First-principles data

[r2SCAN+rVV10] FrK₂Ag₃P₂ (R-3m, No. 166): cell volume (hexagonal axes, 24 atoms) = 656.2 Å³
[r2SCAN+rVV10] ZrP₂O₆F₂ (P-3m1, No. 164): cell volume (Z = 1) = 147.3 Å³
[DFT (r2SCAN)] AuIn₃ (P4/mmm, No. 123): cell volume = 94.53 Å³, number of formula units Z = 1
[DFT (r2SCAN)] HgGa4As4Se (R3m): cell volume (hexagonal axes) = 716.6 Å³, number of formula units Z = 3
[MACE-MPA-0 (machine-learned potential)] Zr2FeRh (Cmmm): cell volume (8 atoms) = 135.3 Å³, volume per atom = 16.91 Å³
[DFT (PBE)] In₅Ga₂P₄As₃ (R3m, No. 160): cell volume (hexagonal axes) = 1098 Å³, number of formula units Z = 3, volume per atom = 26.14 Å³
[DFT (r2SCAN)] Co₄Ir₃ (I4/mmm, No. 139): cell volume = 175.4 Å³, number of formula units Z = 2
[DFT (PBEsol)] PbSnTe₂ (P4/mmm, No. 123): cell volume = 128.8 Å³, number of formula units Z = 1
[PET-OMAD-S (machine-learned potential)] Mg2ScIn (P4/mmm): cell volume (Z = 1) = 86.00 Å³
[DFT (r2SCAN)] WV₂Cr (P4mm, No. 99): cell volume = 53.52 Å³, number of atoms in the cell = 4, volume per atom = 13.38 Å³
[DFT (r2SCAN)] ZrTi2Ni9 (R-3m): cell volume (hexagonal axes, Z = 3) = 427.3 Å³
[r2SCAN+D3(BJ)-ATM] LaGeTaO6 (P-31c): cell volume = 236.9 Å³, number of formula units Z = 2
[DFT (PBE)] KScHf₂O₆ (P4/mmm, No. 123): cell volume (10 atoms) = 134.6 Å³
[r2SCAN+rVV10] Cs₃TlCl₆ (R-3c, No. 167): cell volume (hexagonal axes, Z = 6) = 2252 Å³
[hybrid DFT (HSE06)] sodium zinc arsenate (NaZnAsO₄) (P6₃, No. 173): cell volume = 592.6 Å³, number of atoms in the cell = 42, volume per atom = 14.11 Å³
[SevenNet-l3i5 (machine-learned potential)] Cu4NF (P-43m): cell volume = 77.45 Å³, number of atoms in the cell = 6
[r2SCAN+D4] (H₃O)SiH₃F₂ (P1, No. 1): cell volume (Z = 2) = 209.0 Å³
[r2SCAN+rVV10] LiTlSe₂ (I-4m2, No. 119): cell volume = 198.7 Å³, number of atoms in the cell = 8
[SevenNet-0 (machine-learned potential)] InAgSn2O6 (I-42m): cell volume (Z = 2) = 257.3 Å³
[DFT (r2SCAN)] Nb2Co2Al (Immm): cell volume (Z = 2) = 142.5 Å³, volume per atom = 14.25 Å³
[DFT (r2SCAN)] K₆Cu₆AlF₂₁ (R-3, No. 148): cell volume (hexagonal axes) = 1333 Å³, number of formula units Z = 3
[r2SCAN-L] Ta₄Nb₃ (P6/mmm, No. 191): cell volume = 130.1 Å³, number of formula units Z = 1, volume per atom = 18.58 Å³
[DFT (PBEsol)] K₃Pr₂YS₆ (C2/m, No. 12): cell volume = 629.4 Å³, number of atoms in the cell = 24, volume per atom = 26.22 Å³
[DFT (r2SCAN)] ScGeO₂(BO₃) (P-1, No. 2): cell volume = 185.0 Å³, number of atoms in the cell = 16